DFT results

compound; functional; result
YSi2(001) [I41/amd] on top of MoS2(0001) [P63/mmc]; r²SCAN+rVV10; "smallest cross-interface atomic separation 2.86 Å; interfacial dipole energy -0.11 eV"
Ga2AsP(001) [P-4m2] [zincblende (100)] on top of AlP(100) [F-43m], lattice match 2; r²SCAN+rVV10; min. cross-interface atomic distance 2.36 Å
YPt3(110) [Pm-3m] on top of AlGaAs2(100) [P-4m2] [zincblende (110)]; r²SCAN+rVV10; "smallest cross-interface atomic separation 2.35 Å; interfacial dipole energy 0.43 eV"
IrO2(100) [P42/mnm] on top of Y3TaO7(100) [C2221]; r²SCAN+rVV10; "smallest cross-interface atomic separation 1.87 Å; interfacial dipole energy 2.40 eV"
LaZn(110) [Pm-3m] on top of PbTiO3(100) [P4mm]; r²SCAN+rVV10; "smallest cross-interface atomic separation 2.42 Å; interfacial dipole energy -0.39 eV"
TiN(100) [Fm-3m] on top of CaHI(001) [P4/nmm]; r²SCAN+rVV10; "smallest cross-interface atomic separation 3.36 Å; interfacial dipole energy -0.108 eV"
WN(0001) [P-6m2] on top of MoS2(0001) [R3m]; r²SCAN+rVV10; "smallest cross-interface atomic separation 2.35 Å; interfacial dipole energy 0.114 eV"
Pm-3m Fe4N(110) on Pnma GeSe(001); r²SCAN+rVV10; "smallest cross-interface atomic separation 2.40 Å; interfacial dipole energy -0.36 eV"
I41md NbAs(001) on P6422 TaSi2(0001); r²SCAN+rVV10; smallest cross-interface atomic separation 2.58 Å
TaSe3(10-1) [P21/m] on top of LaAsTe(100) [Pnma]; r²SCAN+rVV10; "smallest cross-interface atomic separation 3.09 Å; interfacial dipole energy 2.57 eV"
ThN(100) [Fm-3m] on top of HfO2(010) [Pbca]; r²SCAN+rVV10; "smallest cross-interface atomic separation 2.50 Å; interfacial dipole energy -1.55 eV"
FeCo(110) [Pm-3m] on top of Ti(0001) [P63/mmc]; r²SCAN+rVV10; smallest cross-interface atomic separation 2.48 Å
Fm-3m Ag(111) on R-3m Ba3Nb2O8(0001); r²SCAN+rVV10; "smallest cross-interface atomic separation 3.16 Å; interfacial dipole energy 1.48 eV"
Nb2Se3(10-1) [P21/m] on top of As2O5(101) [P212121]; r²SCAN+rVV10; "smallest cross-interface atomic separation 1.93 Å; interfacial dipole energy -2.20 eV"
P4/mbm Hf3Si2(110) on I-42d AgAlSe2(101); r²SCAN+rVV10; "smallest cross-interface atomic separation 2.57 Å; interfacial dipole energy 0.107 eV"
BiTi8O7(010) [Cmmm] on top of RuP2(010) [Pnnm]; r²SCAN+rVV10; "smallest cross-interface atomic separation 2.50 Å; interfacial dipole energy -1.99 eV"
TiSi2(021) [Cmcm] on top of Na2Te(110) [Fm-3m], lattice match 2; r²SCAN+rVV10; "smallest cross-interface atomic separation 2.66 Å; interfacial dipole energy 1.77 eV"
WSi2(001) [I4/mmm] on top of CuPN2(101) [I-42d]; r²SCAN+rVV10; "smallest cross-interface atomic separation 1.71 Å; interfacial dipole energy -0.37 eV"
HfSiS(001) [P4/nmm] on top of MgAl2O4(100) [Fd-3m]; r²SCAN+rVV10; smallest cross-interface atomic separation 2.11 Å
Ti2AlC(0001) [P63/mmc] on top of CsICl2(01-12) [R-3m]; r²SCAN+rVV10; "smallest cross-interface atomic separation 2.44 Å; interfacial dipole energy -0.810 eV"
Fm-3m Cu(111) on C2/m Y2Si2O7(110); r²SCAN+rVV10; "smallest cross-interface atomic separation 2.07 Å; interfacial dipole energy 1.05 eV"
P63/mmc Ru(0001) on Fm-3m CaS(100); r²SCAN+rVV10; "smallest cross-interface atomic separation 2.54 Å; interfacial dipole energy 2.63 eV"
Pt(100) [Fm-3m] on top of Nd2O2S(01-11) [P-3m1]; r²SCAN+rVV10; "smallest cross-interface atomic separation 2.10 Å; interfacial dipole energy 2.00 eV"
Fm-3m Al(111) on Fm-3m Li2Se(111); r²SCAN+rVV10; "smallest cross-interface atomic separation 2.65 Å; interfacial dipole energy 1.07 eV"
Cu3Al(001) [Pmmn] on top of ZnSiAs2(110) [I-42d]; r²SCAN+rVV10; "smallest cross-interface atomic separation 2.26 Å; interfacial dipole energy 0.202 eV"
Pnma Ru4Si3(001) on R-3m NaHoS2(10-14); r²SCAN+rVV10; "smallest cross-interface atomic separation 2.23 Å; interfacial dipole energy 1.00 eV"
Fm-3m Pb(100) on Fm-3m SrSe(100); r²SCAN+rVV10; "smallest cross-interface atomic separation 3.16 Å; interfacial dipole energy 0.709 eV"
TaSi2(10-10) [P6422] on top of RbNdSe2(10-14) [R-3m]; r²SCAN+rVV10; "smallest cross-interface atomic separation 2.54 Å; interfacial dipole energy 0.64 eV"
Ag(111) [Fm-3m] on top of LaFeO3(110) [Pnma], lattice match 3; r²SCAN+rVV10; "smallest cross-interface atomic separation 2.34 Å; interfacial dipole energy 0.941 eV"
R-3c Ti2O3(01-12) on Fddd BaAu2P4(001); r²SCAN+rVV10; smallest cross-interface atomic separation 2.39 Å
F-43m AlP(100) on P-4m2 InGaAs2(001) [zincblende (100)]; r²SCAN+rVV10; smallest cross-interface atomic separation 2.31 Å
Ac(111) [Fm-3m] on top of CaAgP(10-10) [P-62m]; r²SCAN+rVV10; "smallest cross-interface atomic separation 3.23 Å; interfacial dipole energy -0.51 eV"